DFT results

CaIn3 (space group Pm-3m); PET-MAD-S 1.6 (machine-learned potential); conventional cell volume: 102.2 Å³; number of formula units Z: 1
ScYTa$_{2}$O$_{8}$ (space group C2); GGA-PBE; conventional cell volume: 285.8 Å³; number of formula units Z: 2; volume per atom: 11.91 Å³
GeSi$_{7}$C$_{2}$ (space group R3m); r²SCAN; conventional cell volume (hexagonal axes): 491.8 Å³; number of formula units Z: 3
IrCu$_{2}$Al$_{3}$ (space group Cmmm); PET-OMat-S (machine-learned potential); conventional cell volume: 161.2 Å³; number of atoms in the cell: 12
MgLu2GeO6 (space group R3); r²SCAN+SOC; conventional cell volume (hexagonal axes): 332.3 Å³; number of formula units Z: 3
Pb2CGe (space group P3m1); GGA-PBEsol; conventional cell volume: 196.4 Å³; number of atoms in the cell: 8
Cs2LaLuS4 (space group P-3m1); GGA-PBEsol; conventional cell volume (8 atoms): 232.4 Å³
NbSbS (space group Immm); HSE; conventional cell volume: 238.0 Å³; number of atoms in the cell: 12
Al$_{2}$B (space group R-3m); r²SCAN; conventional cell volume (hexagonal axes): 226.0 Å³; number of formula units Z: 6; volume per atom: 12.56 Å³
W5Cr (space group C2/m); r²SCAN; conventional cell volume (Z = 2): 183.3 Å³
ScAl$_{3}$N$_{4}$ (space group Pm); GGA-PBEsol; conventional cell volume: 90.56 Å³; number of formula units Z: 1
MgCdZn$_{3}$S$_{5}$ (space group R3m); PET-OMat-S (machine-learned potential); conventional cell volume (hexagonal axes, 30 atoms): 657.7 Å³; volume per atom: 21.92 Å³
Lu$_{2}$CN$_{2}$O$_{2}$ (space group P-3m1); r²SCAN; conventional cell volume: 91.60 Å³; number of atoms in the cell: 7
mercury pyroantimonate (Hg$_{2}$Sb$_{2}$O$_{7}$) (space group C2/c); r²SCAN; conventional cell volume (44 atoms): 562.3 Å³
Tl3TaSe4 (space group I-43m); MACE-MPA-0 (machine-learned potential); conventional cell volume (16 atoms): 499.9 Å³; volume per atom: 31.24 Å³
BiNbSb2Te6 (space group C2/m); r²SCAN+rVV10; conventional cell volume: 1311 Å³; number of formula units Z: 4; volume per atom: 32.77 Å³
PbZrO3 (space group I4/m); MACE-MPA-0 (machine-learned potential); conventional cell volume (40 atoms): 727.6 Å³
ordered Sn$_{0.5}$Ge$_{0.5}$ (space group P-3m1); GGA-PBE; conventional cell volume (4 atoms): 122.0 Å³
LuScPd2 (space group Fm-3m); GGA-PBEsol; conventional cell volume (Z = 4): 295.7 Å³
orthorhombic tridymite (silica) (space group C222$_{1}$); GGA-PBE; conventional cell volume (24 atoms): 377.2 Å³
NiRuO3(OH) (space group #6); r²SCAN+U; conventional cell volume (Z = 1): 74.55 Å³
LiSbBr4 (space group R-3m); vdW-DF-C09; conventional cell volume (hexagonal axes): 477.0 Å³; number of atoms in the cell: 18
Ti$_{4}$GaC$_{2}$P (space group P-6m2); r²SCAN; conventional cell volume: 105.0 Å³; number of atoms in the cell: 8; volume per atom: 13.13 Å³
Ba(IO3)2·H2O (space group C2/c); rev-vdW-DF2; conventional cell volume (48 atoms): 709.4 Å³